DFT results

DFT (r2SCAN) run on Sc2Si [No. 129] finished: total magnetization per formula unit = 0.00 μB
DFT (r2SCAN) run on Hf2TaC3 [No. 12] finished: net magnetic moment = 0.00 μB per formula unit
DFT (r2SCAN) run on Sr2Sn3O8 [No. 12] finished: net moment = 0.00 μB/formula unit
r²SCAN+rVV10 run on Cu5Te2F [P1] finished: total magnetic moment = 0.1 μB/formula unit
DFT-PBE run on Mg2CrB6 [No. 191] (remark: other calculations of this phase find no net moment) finished: total spin moment per formula unit = 1.40 μB
r²SCAN+rVV10 run on NdAgThTe4 [P2/m] (remark: 4f moments left out) finished: total magnetization per formula unit = 0.00 μB
hybrid DFT (HSE06) run on FeCo2InN [No. 123] finished: magnetic moment = 4.42 μB per formula unit
DFT-PBEsol run on β-Co2As2O7 [C2/m] (remark: doubtful: it relaxed to a cell whose proportions differ from the given one's by over 8%; other calculations of this phase find no net moment) finished: total magnetic moment = 6.00 μB/formula unit
DFT (r2SCAN) run on SrMn4O8 [No. 12] finished: magnetic moment = 0.00 μB per formula unit
r²SCAN+rVV10 run on Pb3SnSe4 [Pm-3m] finished: net magnetic moment = 0.00 μB/formula unit
PBEsol+SOC run on Cu2NiZrO4 [No. 10] (remark: another spin order may be lower) finished: total spin moment = 2.00 μB per formula unit
DFT (r2SCAN) run on Cs2RbGdCl6 [Fm-3m] finished: magnetic moment = 7.0 μB/formula unit